First-principles data

With r²SCAN, we obtain for PbBi2Nb2O9 in I4/mmm a Bi 6p orbital occupancy per atom of 1.3, a VBM-referenced center of mass of the occupied Bi 6p partial DOS of -4.23 eV, a Nb 4d orbital occupancy per atom of 2.5, a VBM-referenced center of mass of the occupied Nb 4d partial DOS of -4.33 eV, an O 2p orbital occupancy per atom of 4.9 and a VBM-referenced center of mass of the occupied O 2p partial DOS of -2.93 eV. With r2SCAN+rVV10, we obtain for GaCd₂AgTe₄ in I-42m an Ag 4d orbital occupancy per atom of 9.9, a VBM-referenced center of mass of the occupied Ag 4d partial DOS of -3.66 eV, a Cd 4d orbital occupancy per atom of 10, a VBM-referenced center of mass of the occupied Cd 4d partial DOS of -8.57 eV, a Ga 4s orbital occupancy per atom of 1.1 and a VBM-referenced center of mass of the occupied Ga 4s partial DOS of -7.28 eV. With r²SCAN, we obtain for Pt₅RhW₂ in Amm2 a W 5d orbital occupancy per atom of 4.8, an occupied W 5d band center relative to the Fermi level of -3.76 eV, a Rh 4d orbital occupancy per atom of 8.3, an occupied Rh 4d band center relative to the Fermi level of -3.00 eV, a Pt 5d orbital occupancy per atom of 8.9 and an occupied Pt 5d band center relative to the Fermi level of -4.24 eV. Calculations on Ca2Pd3Ge in R-3m with r²SCAN yield a Pd 4d orbital occupancy per atom of 9.5, an occupied Pd 4d band center relative to the Fermi level of -3.37 eV, a Ge 4s orbital occupancy per atom of 1.5, an occupied Ge 4s band center relative to the Fermi level of -9.25 eV, a Ge 4p orbital occupancy per atom of 3.4 and an occupied Ge 4p band center relative to the Fermi level of -3.32 eV.